Calculated properties

double perovskite NaLa$_2$TaO$_6$ / r2SCAN / volume of the unit cell (20 atoms) 276.8 Å³
barium aluminum borate difluoride (P$\bar{6}$2c, hexagonal) / r²SCANh / volume of the unit cell (Z = 2) 192.6 Å³